Simulation summary

[r²SCAN] In₃AgSb₂Se₂ (space group P4̄m2, No. 115): cell volume (Z = 1) = 252.8 Å³
[SevenNet-l3i5 (machine-learned potential)] AlNi₃Fe₃Sb (space group Amm2, No. 38): cell volume (Z = 2) = 201.1 Å³